[DFT (r2SCAN)] m-ZrO2, Sc_Zr–Al_Zr (remark: the host may rearrange around Al_Zr–Sc_Zr(0)): metastable acceptor ionization energy (-1/0) = 0.54 eV
[hybrid DFT (HSE06)] monoclinic Ga2O3, point defect S_O: metastable triple donor level (+2/+3) above Ev = 0.53 eV, metastable triple donor level (+2/+3) below Ec = 3.65 eV, metastable double donor level (+1/+2) above Ev = 2.06 eV, metastable double donor level (+1/+2) below Ec = 2.13 eV, metastable donor level (0/+1) above Ev = 1.05 eV, metastable donor ionization energy (0/+1) = 3.14 eV
[PBE0] monoclinic HfO2, Ba_Hf–Al_Hf (remark: the host may rearrange around Al_Hf–Ba_Hf(-1)): metastable double acceptor level (-2/-1) above Ev = 2.70 eV
[DFT (r2SCAN)] ZrSiO4 in I4_1/amd, #141, P_Si–P_Si: metastable double donor level (+1/+2) above Ev = 4.79 eV, metastable donor level (0/+1) above Ev = 4.31 eV, metastable acceptor ionization energy (-1/0) = 5.23 eV, metastable double acceptor level (-2/-1) above Ev = 4.70 eV, metastable triple acceptor level (-3/-2) above Ev = 5.36 eV
[hybrid DFT (HSE06)] wurtzite AlN in P63mc, O on N's site next to Si on Al's site: metastable double donor level (+1/+2) above Ev = 4.01 eV, metastable double donor level (+1/+2) below Ec = 1.59 eV, metastable donor level (0/+1) above Ev = 3.63 eV, metastable donor ionization energy (0/+1) = 1.97 eV
[hybrid DFT (HSE06)] β-Si3N4 in P6_3/m, #176, Mg_Si–Ge_Si (remark: Ge_Si–Mg_Si(-4) has rearranged away from the named sites; some electrons of Ge_Si–Mg_Si(-4) may be the host's own; Ge_Si–Mg_Si(-4) may not be converged): metastable transition level (-4/-3) above Ev = 4.25 eV, metastable transition level (-4/-3) below Ec = 1.52 eV
[hybrid DFT (HSE06)] ordered Hf0.5Zr0.5O2 in Pc, #7, Ta_Hf–Sr_Hf, an ordered alloy (remark: some electrons of Sr_Hf–Ta_Hf(-5) may be the host's own; Sr_Hf–Ta_Hf(-5) may not be converged): metastable transition level (-5/-4) above Ev = 5.35 eV, metastable transition level (-5/-4) below Ec = 0.23 eV
[hybrid DFT (HSE06)] alpha-Al2O3, H_i–Mg_Al: metastable double donor level (+1/+2) above Ev = 0.48 eV, metastable double donor level (+1/+2) below Ec = 7.63 eV, metastable donor level (0/+1) above Ev = 0.34 eV, metastable donor ionization energy (0/+1) = 7.76 eV, metastable acceptor ionization energy (-1/0) = 6.71 eV, metastable acceptor level (-1/0) below Ec = 1.40 eV
[hybrid DFT (HSE06)] alpha-quartz SiO2, v_O–Al_Si: metastable donor level (0/+1) above Ev = 4.20 eV, metastable donor ionization energy (0/+1) = 3.59 eV, metastable acceptor ionization energy (-1/0) = 3.57 eV, metastable acceptor level (-1/0) below Ec = 4.21 eV
[DFT (r2SCAN)] 4H-SiC, N_i–Si_C (remark: Si_C–N_i(+3) can rearrange into a lower defect; Si_C–N_i can rearrange into a lower defect): metastable triple donor level (+2/+3) above Ev = 0.47 eV